First-principles data

compound & space group & case & theory & remark & result \\
\hline
antiperovskite Sc3InN & Pm-3m & - & r2SCAN & - & density of states within about 0.4 eV of the Fermi energy 0.455 states/eV per atom \\
Zr$_{5}$Al$_{2}$Sb & Fmmm & Bi-for-Sb substitution, 1 in 4 & optPBE-vdW & - & density of states within about 0.4 eV of the Fermi energy 1.154 states/eV per atom \\
GaAl$_{5}$N$_{5}$As & Cm & - & OFR2 & - & density of states within about 0.4 eV of the Fermi energy 0.062 states/eV per atom \\
Hf$_{2}$Zr$_{2}$C$_{3}$ & P$\bar{1}$ & O-for-C substitution (next to 3 Hf and 3 Zr), 1 in 12 & r2SCAN & - & density of states within about 0.4 eV of the Fermi energy 0.335 states/eV per atom \\
LaLuScAu$_{3}$ & I4/mmm & - & r2SCAN & - & density of states within about 0.4 eV of the Fermi energy 0.720 states/eV per atom \\
MnCoSn & Cmcm & - & r2SCAN & - & density of states within about 0.4 eV of the Fermi energy 0.494 states/eV per atom; spin polarisation near the Fermi level -29.60 %; highest spin moment of any atom 3.817 μB \\
Mg$_{2}$Hf$_{2}$ZnCd$_{3}$ & Fmmm & - & PBEsol & - & density of states within about 0.4 eV of the Fermi energy 0.434 states/eV per atom; energy of mixing ΔE$_{mix}$ (reference states: MgHfZn$_{2}$ and MgHfCd$_{2}$, both in space group P4/mmm) 21.47 meV atom⁻¹ \\
NbV$_{2}$Mo & C2 & - & LDA & - & density of states within about 0.4 eV of the Fermi energy 1.192 states/eV per atom \\
NbMoCr$_{2}$C$_{2}$ & P4mm & - & PBEsol & - & density of states within about 0.4 eV of the Fermi energy 0.652 states/eV per atom \\
Sn3Ta2SSe9 & P3m1 & - & TM & - & density of states within about 0.4 eV of the Fermi energy 0.283 states/eV per atom \\
Ni$_{5}$AuAg$_{2}$ & Fmm2 & - & AM05 & - & density of states within about 0.4 eV of the Fermi energy 1.544 states/eV per atom; spin polarisation near the Fermi level -45.42 %; highest spin moment of any atom 0.432 μB \\
Na$_{2}$AlVO$_{4}$ & P2/m & - & r2SCAN & not the ground state & density of states within about 0.4 eV of the Fermi energy 0.363 states/eV per atom; highest spin moment of any atom 1.769 μB \\
InB$_{2}$P$_{2}$As & P3m1 & Sb-for-As substitution, 1 in 4 & optB88-vdW & - & density of states within about 0.4 eV of the Fermi energy 0.145 states/eV per atom \\
Zr$_{4}$P$_{3}$S & R$\bar{3}$m & Ta-for-Zr substitution (next to 6 P), 1 in 16 & optB88-vdW & doubtful: the cells may differ in a second way, such as a distortion that only some of them made, so their differences needn't come from the stated change & density of states within about 0.4 eV of the Fermi energy 0.444 states/eV per atom \\
RuNi$_{3}$Al$_{4}$ & Cmmm & Au-for-Ru substitution, 1 in 4 & PBEsol & - & density of states within about 0.4 eV of the Fermi energy 0.460 states/eV per atom \\
rutile IrO$_{2}$ & - & - & MS2 & - & density of states within about 0.4 eV of the Fermi energy 0.471 states/eV per atom \\